Formula	Symmetry	Method	Result
Sr3AsP	P2_1/c, No. 14	r2SCAN+rVV10	highest phonon frequency 280 cm-1; highest longitudinal phonon frequency at gamma 280 cm-1; mean phonon frequency 130 cm-1; Debye temperature of the mean phonon frequency 250 K; widest phonon gap 0 cm-1; zero point energy 24.2 meV/atom
LaMn3Ge2	P63/mmc	DFT (r2SCAN)	nearest neighbours (Mn–Ge) 2.55 Å; nearest neighbours (Mn–Mn) 2.69 Å; nearest neighbours (La–Ge) 3.18 Å